Calculated properties

Task: estimate the PET-OMAD-S (machine-learned potential) result for β-WB.
Answer: lowest q = 0 optical phonon frequency ν_opt (minus sign if imaginary) 160.2 cm^-1, mean linear thermal expansivity at room temperature 6.696 10⁻⁶/K, Grüneisen γ(300 K) 2.055, isobaric heat capacity Cp at room temperature 38.34 J/(mol K) and S at 298.15 K 42.48 J/(mol K)
In experiments on WB (I41/amd), the linear thermal expansion coefficient is 6.9 10⁻⁶/K (ceramic) and the heat capacity is 33.52 J/(mol K) (298.16 K). In experiments on WB (tetragonal, I41/amd), the standard entropy is 33.1 J/(mol K) (298 K).

Q: What does r2SCAN+rVV10 give for Ba2 Mg2 P3 (C2/m)?
A: The vib. entropy (50 K) is 23.8 J/(mol K), the vib. entropy (100 K) is 74.2 J/(mol K), the vib. entropy (200 K) is 161.0 J/(mol K), the vib. entropy (298 K) is 222.6 J/(mol K), the vib. entropy (600 K) is 339.5 J/(mol K) and the vib. entropy (1000 K) is 427.7 J/(mol K).

Task: estimate the PBEsol+DMFT result for Co3 Fe5 (Pmm2).
Answer: Sommerfeld parameter γ 134.72 mJ/(mol K²)

Task: estimate the PBEsol+DMFT result for 2H-NbS2.
Answer: Sommerfeld parameter γ 8.010 mJ/(mol K²)
When it is measured, the Sommerfeld coefficient is 18 mJ/(mol K²) (2H, approximate value).

Task: estimate the PBEsol+DMFT result for Al2 Cu1 Ru1 (Fm-3m).
Answer: Sommerfeld parameter γ 3.968 mJ/(mol K²)

Q: What does PBEsol+DMFT give for C32H22CuN8O4S4 (P1) (at 4 GPa)?
A: The Sommerfeld parameter γ is 32.59 mJ/(mol K²).

Q: What does r²SCAN give for Ga1 Ni4 Pt4 (I4/mmm)?
A: The energy above the convex hull is 13 meV per atom, the atomisation energy per atom is 5.17 eV/atom, the DOS at the Fermi level is 0.69 per eV per atom, the bare electronic specific heat coefficient γ is 14.67 mJ/(mol K²), the theoretical density is 15.3 g/cm^3 and the SOC-corrected formation energy is -0.246 eV/atom.

Task: estimate the PBEsol+DMFT result for B2 Fe3 Pt1 (Fmm2).
Answer: Sommerfeld parameter γ 118.80 mJ/(mol K²)